{"compound": "Amm2 La4O4Se3(010) on Pnnm In4Te3(010)", "method": "r2SCAN+rVV10", "separation work [J m-2]": 0.78, "minimum distance across the interface d_min [Å]": 2.52, "interface dipole (ID) [eV]": -1.87}
{"compound": "Fm-3m Au(100) on Amm2 KNbO3(010), fit 3", "method": "r2SCAN+rVV10", "remark": "this method failed a lab check: work of separation", "separation work [J m-2]": 0.614}
{"compound": "Pm-3m FeCo(110) with a P63/mmc Co(10-10) overlayer", "method": "r2SCAN+rVV10", "separation work [J m-2]": 4.66, "minimum distance across the interface d_min [Å]": 2.26, "work function of the film minus that of the substrate [eV]": -0.16}
{"compound": "P21/c Co2Al9(001) on Pm-3m NdCd(100)", "method": "r2SCAN+rVV10", "separation work [J m-2]": 2.61, "minimum distance across the interface d_min [Å]": 2.46, "work function of the film minus that of the substrate [eV]": 1.54}
{"compound": "P-4m2 InGaSb2(100) [zincblende (110)] with a Cmc21 ZrGeTe4(010) overlayer", "method": "r2SCAN+rVV10", "separation work [J m-2]": 0.21, "minimum distance across the interface d_min [Å]": 2.78, "interface dipole (ID) [eV]": 0.28}
{"compound": "Fm-3m Mg2Ge(110) with a P4/mmm TiAlN2(001) [rock salt (100)] overlayer", "method": "r2SCAN+rVV10", "remark": "this method failed a lab check: work of separation", "separation work [J m-2]": 1.20}
{"compound": "Fm-3m LaBi(100) on P42/mnm MgSb2O6(100)", "method": "r2SCAN+rVV10", "remark": "this method failed a lab check: work of separation", "separation work [J m-2]": 2.08}
{"compound": "P42/ncm AuBr(001) with a P42/mnm GeO2(100) overlayer", "method": "r2SCAN+rVV10", "separation work [J m-2]": 0.186, "minimum distance across the interface d_min [Å]": 3.25, "interface dipole (ID) [eV]": 0.576}
{"compound": "C2/m Ca3V2O8(11-2) with a R-3m CsICl2(10-11) overlayer", "method": "r2SCAN+rVV10", "separation work [J m-2]": 0.491, "minimum distance across the interface d_min [Å]": 2.14, "interface dipole (ID) [eV]": 1.32}
{"compound": "Fd-3m Bi2Ru2O7(100) with a Fd-3m LaRh2(100) overlayer", "method": "r2SCAN+rVV10", "separation work [J m-2]": 3.87, "minimum distance across the interface d_min [Å]": 2.28, "work function of the film minus that of the substrate [eV]": -2.38}
{"compound": "Mo(110)/InTaO4(010) (wolframite structure)", "method": "r2SCAN+rVV10", "remark": "this method failed a lab check: a work of adhesion's change between two substrates", "ideal work of separation (W_sep) [J m-2]": 2.28, "work of adhesion (limited to the metal's work of cohesion) [J m-2]": 2.28, "wetting angle [deg]": 109}
{"compound": "I4/mmm WSi2(110) with an Im-3m Ta(110) overlayer, coincidence cell 3", "method": "r2SCAN+rVV10", "separation work [J m-2]": 5.20, "minimum distance across the interface d_min [Å]": 2.61, "work function of the film minus that of the substrate [eV]": 0.678}